DFT results

InAg2Ba2 in Immm | DFT (r2SCAN) | energy of formation: -0.38 eV per atom
PdVTi2 in P4/mmm | DFT (r2SCAN) | energy of formation: -0.35 eV per atom
ScK3Sb2Se6 in C2/m | r2SCAN+rVV10 | energy of formation: -1.16 eV per atom
AmVSiO5 in P-1 | r2SCAN+U | energy of formation: -3.06 eV per atom
AlCu5 in P-62m | DFT (r2SCAN) | energy of formation: -0.14 eV per atom
AuRh2Ta in P4/mmm | DFT (r2SCAN) | energy of formation: -0.44 eV per atom
NaY2OsO6 in P21/c | DFT (r2SCAN) | energy of formation: -2.66 eV per atom
ordered HfSe1.25S0.75 in Pm, ordered Pm structure with 33% unlike-atom pairs | rVV10 | energy of formation: -1.43 eV per atom
Al6Ti12CN5 in P-31m | r2SCAN+rVV10 (remark: doubtful: it includes the strain energy of another functional's geometry) | energy of formation: -1.26 eV per atom
V2MgO4 in P1 | r2SCAN+U | energy of formation: -2.69 eV per atom
Ca4ClF7 in Pm | hybrid DFT (HSE06) | energy of formation: -3.79 eV per atom
AuLuBaS2Te in Cmcm | DFT-PBEsol | energy of formation: -1.41 eV per atom